{"formula": "Bi4O7", "sg": "P-1", "case": "+3% biaxial strain in the (100) plane, other dimensions held", "xc": "r2SCAN meta-GGA", "remark": "without LO-TO splitting", "highest optical phonon frequency at Γ [cm-1]": 623}
{"formula": "AgCoBa2C", "sg": "P4/mmm", "xc": "BLYP", "lowest Γ-point phonon frequency excluding acoustic modes (imaginary reported as negative) [cm-1]": 38.81}
{"formula": "MgRhOsO6", "sg": "P42nm", "xc": "r2SCAN meta-GGA", "V/N [Å3/atom]": 10.6}
{"formula": "MoW5", "sg": "P4/mmm", "xc": "HSE06 hybrid DFT", "DOS within ~0.2 eV of EF [states/eV per atom]": 0.398}